Simulation summary

Compound  Symmetry  Functional  Remark  Result
Ca2Lu2O5  P4/mmm  PBEsol  -  unit cell volume 134.6 Å³; number of atoms in the cell 9
MgPtSi  Pnma  PBE  -  unit cell volume 196.3 Å³; number of atoms in the cell 12
LiSrP  Pnma  r²SCAN  -  unit cell volume (12 atoms) 260.2 Å³; volume per atom 21.68 Å³
Li4CuPBrCl  Imm2  rev-vdW-DF2  -  unit cell volume (Z = 2) 336.2 Å³; volume per atom 21.01 Å³
Ba2SeH2  I4/mmm  B1WC  -  unit cell volume 231.6 Å³; number of atoms in the cell 10; volume per atom 23.16 Å³
Ag3Cu3SnGe  Pmm2  PBE  -  unit cell volume (Z = 1) 131.3 Å³; volume per atom 16.41 Å³
MgCuAl  P-62m  PBEsol  -  unit cell volume (9 atoms) 144.5 Å³
Ga5AlAs6  Cm  PBE  -  unit cell volume 581.5 Å³; number of formula units Z 2
LiSrCaAlSbSe2  R-3m  r²SCAN  -  unit cell volume (hexagonal axes, 42 atoms) 1114 Å³
Mg2Sc2Co  I4/mmm  PET-OMat-S (machine-learned potential)  -  unit cell volume 201.9 Å³; number of formula units Z 2
As2S3  R-3m  r2SCAN+rVV10  -  unit cell volume (hexagonal axes, 15 atoms) 304.5 Å³
Mn2NiSn  F-43m  PET-OMat-S (machine-learned potential)  not the ground state  unit cell volume 224.3 Å³; number of formula units Z 4
Sr2Li2STeF2  P4mm  LDA  -  unit cell volume 146.9 Å³; number of atoms in the cell 8
LaPd2In  P6_3/mmc  PBE  -  unit cell volume 179.8 Å³; number of atoms in the cell 8; volume per atom 22.48 Å³
Nb2MoIr  P4/mmm  OFR2  -  unit cell volume 64.78 Å³; number of formula units Z 1
TiNbP2  R3m  SCAN  -  unit cell volume (hexagonal axes, 12 atoms) 188.8 Å³